Calculations on cubic La3Au3As4 in I-43d with r²SCAN, quasi-harmonic to first order, at constant pressure, with the electrons' part, if any yield a r2SCAN isobaric heat capacity at 300 K of 251 J/(mol K). Calculations on orthorhombic SmFeSb3 in Pbcm with DFT-r2SCAN yield a formation energy relative to the convex hull of 54 meV atom⁻¹, a DOS(EF) of 0.38 per eV per atom, a band value of the electronic specific heat coefficient of 4.50 mJ/(mol K²), a crystal density of 7.79 g/cm^3 and a M_tot (excl. 4f) of 0.00 μB per formula unit. With r²SCAN+rVV10, harmonic, at constant volume, we obtain for rhombohedral YCl in R-3m a lattice specific heat at 298 K in the harmonic approximation (r2SCAN) of 47.4 J/(mol K). Calculations on tetragonal Nb4Ni4Si7 in I4/mmm with DFT-r2SCAN yield a formation energy relative to the convex hull of 0.0 meV atom⁻¹, a cohesion energy of 5.79 eV per atom, a DOS(EF) of 0.43 per eV per atom, a band value of the electronic specific heat coefficient of 15.3 mJ/(mol K²) and a crystal density of 6.80 g/cm^3. With DFT-r2SCAN, we obtain for tetragonal Co8In in I4/mmm a formation energy relative to the convex hull of 99 meV atom⁻¹, a cohesion energy of 4.37 eV per atom, a DOS(EF) of 0.59 per eV per atom, a band value of the electronic specific heat coefficient of 12.60 mJ/(mol K²) and a crystal density of 9.16 g/cm^3. With DFT-r2SCAN, we obtain for cubic AlZr4S8 in F-43m a formation energy relative to the convex hull of 42 meV atom⁻¹, a cohesion energy of 5.54 eV per atom, a DOS(EF) of 0.33 per eV per atom, a band value of the electronic specific heat coefficient of 10.0 mJ/(mol K²) and a crystal density of 3.82 g/cm^3. Calculations on hexagonal TaNbCAs in P63mc with DFT-r2SCAN yield a formation energy relative to the convex hull of 25 meV atom⁻¹, a cohesion energy of 6.93 eV per atom, a DOS(EF) of 0.31 per eV per atom, a band value of the electronic specific heat coefficient of 2.92 mJ/(mol K²), a crystal density of 10.48 g/cm^3 and a ΔEf with SOC of -0.712 eV per atom. Calculations on tetragonal La2MgAl2 in P4/mbm with DFT-r2SCAN yield a formation energy relative to the convex hull of 77 meV atom⁻¹, a cohesion energy of 3.67 eV per atom, a DOS(EF) of 0.95 per eV per atom, a band value of the electronic specific heat coefficient of 11.20 mJ/(mol K²) and a crystal density of 4.17 g/cm^3. With DFT-r2SCAN, we obtain for ScTc2Be9 in P63/mmc a formation energy relative to the convex hull of 0.0 meV atom⁻¹, a cohesion energy of 4.56 eV per atom, a DOS(EF) of 0.22 per eV per atom, a band value of the electronic specific heat coefficient of 6.1 mJ/(mol K²) and a crystal density of 4.53 g/cm^3. Calculations on monoclinic Rb3Np3SnSe8 in P2/m with r²SCAN+rVV10 yield a formation energy relative to the convex hull of 25 meV atom⁻¹, a cohesion energy of 4.33 eV per atom, a DOS(EF) of 0.19 per eV per atom, a band value of the electronic specific heat coefficient of 6.8 mJ/(mol K²), a crystal density of 5.76 g/cm^3 and a ΔEf with SOC of -1.477 eV per atom. With DFT-r2SCAN, we obtain for tetragonal VPdPt14 in P4/mmm a formation energy relative to the convex hull of 18 meV atom⁻¹, a cohesion energy of 5.67 eV per atom, a DOS(EF) of 1.37 per eV per atom, a band value of the electronic specific heat coefficient of 51.7 mJ/(mol K²), a crystal density of 19.83 g/cm^3 and a ΔEf with SOC of -0.149 eV per atom. Calculations on tetragonal La2Pd2Pt5Sb in P4/mbm with DFT-r2SCAN yield a formation energy relative to the convex hull of 64 meV atom⁻¹, a cohesion energy of 5.56 eV per atom, a DOS(EF) of 0.27 per eV per atom, a band value of the electronic specific heat coefficient of 6.4 mJ/(mol K²), a crystal density of 13.74 g/cm^3 and a ΔEf with SOC of -0.818 eV per atom. Calculations on tetragonal Ni5B2P in I4/mcm with DFT-r2SCAN yield a formation energy relative to the convex hull of 32 meV atom⁻¹, a cohesion energy of 5.24 eV per atom, a DOS(EF) of 0.44 per eV per atom, a band value of the electronic specific heat coefficient of 8.24 mJ/(mol K²) and a crystal density of 7.80 g/cm^3. Calculations on orthorhombic MgRh4Al3 in Cmmm (under biaxial strain of +0.5% in the (001) plane) with PBEsol+DMFT yield an electronic specific-heat coefficient γ of 3.392 mJ/(mol K²). Calculations on monoclinic Ca2AlVO5 in Cm with r²SCAN+U yield a Cv(50 K) of 17.1 J/(mol K), a Cv(100 K) of 63.9 J/(mol K), a Cv(200 K) of 133.2 J/(mol K), a Cv(298 K) of 169.2 J/(mol K), a Cv(600 K) of 207.0 J/(mol K) and a Cv(1000 K) of 217.8 J/(mol K). Calculations on hexagonal ZrPdZn in P-62m with DFT-r2SCAN yield a formation energy relative to the convex hull of 0.0 meV atom⁻¹, a cohesion energy of 4.35 eV per atom, a DOS(EF) of 0.60 per eV per atom, a band value of the electronic specific heat coefficient of 4.29 mJ/(mol K²) and a crystal density of 8.45 g/cm^3. With DFT-r2SCAN, we obtain for LaAl4 in Imma a formation energy relative to the convex hull of 43 meV atom⁻¹, a cohesion energy of 4.00 eV per atom, a DOS(EF) of 0.30 per eV per atom, a band value of the electronic specific heat coefficient of 3.55 mJ/(mol K²) and a crystal density of 3.93 g/cm^3. Experimentally, LaAl4 (tetragonal, I4/mmm) has a density of 4.08 g/cm³ (X-ray density). Calculations on orthorhombic Mg5ZrAg6 in Immm with DFT-r2SCAN yield a formation energy relative to the convex hull of 59 meV atom⁻¹, a cohesion energy of 2.76 eV per atom, a DOS(EF) of 0.41 per eV per atom, a band value of the electronic specific heat coefficient of 11.5 mJ/(mol K²) and a crystal density of 6.42 g/cm^3. Calculations on MgSc2Al in Fm-3m with PET-OMAD-S (machine-learned potential) yield a lowest zone-centre optic mode frequency (negative when imaginary) of 205.8 cm^-1, a linear CTE α_avg (300 K) of 14.63 ×10⁻⁶ K⁻¹, an average Grüneisen parameter at 300 K of 1.427, a Cp at 300 K of 93.36 J/(mol K) and an entropy at 298.15 K of 114.28 J/(mol K). Calculations on monoclinic Sc6P2OS3 in C2/m with DFT-r2SCAN yield a formation energy relative to the convex hull of 104 meV atom⁻¹, a cohesion energy of 5.65 eV per atom, a DOS(EF) of 0.32 per eV per atom, a band value of the electronic specific heat coefficient of 9.1 mJ/(mol K²) and a crystal density of 3.60 g/cm^3. With r²SCAN+rVV10, we obtain for rhombohedral La8As4Se3S in R-3m a formation energy relative to the convex hull of 4 meV atom⁻¹, a cohesion energy of 5.70 eV per atom, a DOS(EF) of 0.40 per eV per atom, a band value of the electronic specific heat coefficient of 15.2 mJ/(mol K²) and a crystal density of 6.13 g/cm^3. With DFT-r2SCAN, we obtain for orthorhombic SrPdIn4 in Cmcm a S_vib(50 K) of 50.4 J/(mol K), a S_vib(100 K) of 123.0 J/(mol K), a S_vib(200 K) of 217.2 J/(mol K), a S_vib(298 K) of 274.8 J/(mol K), a S_vib(600 K) of 378.0 J/(mol K) and a S_vib(1000 K) of 454.2 J/(mol K). With DFT-r2SCAN, we obtain for tetragonal Y3ZnGa12 in P4/mmm a formation energy relative to the convex hull of 95 meV atom⁻¹, a cohesion energy of 3.35 eV per atom, a DOS(EF) of 0.30 per eV per atom, a band value of the electronic specific heat coefficient of 11.2 mJ/(mol K²) and a crystal density of 6.50 g/cm^3. Calculations on rhombohedral Sr2NiRuZn6 in R-3m with DFT-r2SCAN yield a formation energy relative to the convex hull of 4 meV atom⁻¹, a cohesion energy of 2.56 eV per atom, a DOS(EF) of 0.39 per eV per atom, a band value of the electronic specific heat coefficient of 9.1 mJ/(mol K²) and a crystal density of 5.98 g/cm^3.